Calculated properties

Formula; Space group; Method; Result
BeSi2P2; I41/amd; r2SCAN; "volume of the conventional unit cell 348.4 Å³; number of formula units Z 4"
Pb3GeSSe3; Cm, no. 8; r2SCAN; volume of the conventional unit cell (Z = 2) 442.2 Å³